crystal; space group; system; method; remark; result
Ba2SmOsO6; Fm-3m; (100) surface, SmOsO4-terminated, with O beneath, from the bulk band edges; HSE06; 4f levels left out; surface ionization potential 4.48 eV
ZnGa2GeP4; I-42m; -; HSE06; -; "calculated Eg (direct) 2.14 eV; calculated fundamental gap including spin–orbit effects 2.02 eV"
C13H9Cl2NO3S; P-1; -; r2SCAN+rVV10; -; "E_above_hull 297 meV/atom; cohesive energy 5.04 eV per atom; D_calc 1.68 g/cm^3"
Li2LaNpO6; R-3; -; r2SCAN; -; calculated E_gap 1.45 eV
Cd3SeS2; Fdd2; interstitial S, in the growth that favours it most; r2SCAN+rVV10 with HSE06 band edges; -; "formation energy (charge +1, Fermi level at VBM) 1.10 eV; formation energy (charge 0, Fermi level at VBM) 1.52 eV"
BaYAgSe2S; Cmcm; -; HSE06; -; "optical permittivity ε_opt 6.16; index of refraction 2.48; birefringence magnitude 0.106; optical reflectivity at photon energies below Eg 0.181; electronic polarizability 23.2 Å³ per formula unit"
Cs3Pb2NpS6; C2/m; -; r2SCAN+rVV10; -; "mean Bader charge on cesium atoms 0.79 e; mean Bader charge on lead atoms 1.07 e; mean Bader charge on neptunium atoms 2.05 e; mean Bader charge on sulfur atoms -1.09 e"
Sr4BiAsO; I4mm; at 600 K; r2SCAN+rVV10; -; "κL ∥ a (within one 100 nm grain) 0.90 W m⁻¹ K⁻¹; intragranular κ_lat along the b axis (grain size 100 nm) 0.90 W m⁻¹ K⁻¹; grain-interior phonon thermal conductivity parallel to c at 100 nm grain size 0.64 W m⁻¹ K⁻¹"